Simulation summary

| formula | space group | method | remark | net moment [μB/formula unit] |
|---|---|---|---|---|
| NaNbTe2 | No. 194 | r2SCAN+rVV10 | - | 0.00 |
| HgAu2S2 | No. 15 | r2SCAN+rVV10 | - | 0.00 |
| CsMnSb2 | No. 139 | PBE | - | 0.00 |
| RuCoNi | No. 156 | PBE | another spin order may be lower | 2.06 |
| Ti4CoC2 | Cmcm | r2SCAN | - | 0.00 |
| AgCd2InSe4 | No. 121 | r2SCAN+rVV10 | - | 0.00 |
| Pt4P | R-3m | r2SCAN | - | 0.00 |
| BaAgP | No. 194 | r2SCAN+rVV10 | - | 0.00 |